crystal	symmetry	method	result	expt.
TiSr2SiO6	No. 19	r2SCAN+rVV10	density 4.31 g cm⁻³; signed distance to the hull of all other phases (positive above) 68 meV/atom; E_coh 6.42 eV per atom	-
Fe3Ni2Al5	R-3m	r²SCAN	density 5.87 g cm⁻³; signed distance to the hull of all other phases (positive above) 53 meV/atom; E_coh 4.51 eV per atom; density of states at the Fermi level 0.46 per eV per atom	-
calcium fluoride	No. 136	r²SCAN	density 2.73 g cm⁻³; signed distance to the hull of all other phases (positive above) 83 meV/atom; E_coh 5.44 eV per atom	CaF2 (CaF2 type, Fm-3m): density 3.18 g/cm³; CaF2 (Fm-3m): cohesive energy 370.6 kcal/mol
Ho6PoO12	R-3	r²SCAN	density 8.87 g cm⁻³; signed distance to the hull of all other phases (positive above) -58 meV/atom	-
amorphous Si57Al33Y10 oxide	-	a learned potential	density 2.669 g cm⁻³; number density of atoms 71.756 atoms/nm³; mean coordination number (CN) of cations 4.314	-
C4H6B12Cs2I12N2	No. 12	r2SCAN+rVV10	density 3.76 g cm⁻³	-
Cu9Mg4Cd2Sb3O18	C2/m	r2SCAN+rVV10	density 5.73 g cm⁻³; signed distance to the hull of all other phases (positive above) 33 meV/atom; E_coh 4.47 eV per atom	-
LaRh2Be3	P6/mmm	LDA	density 7.40 g cm⁻³; signed distance to the hull of all other phases (positive above) 156 meV/atom; density of states at the Fermi level 0.46 per eV per atom	-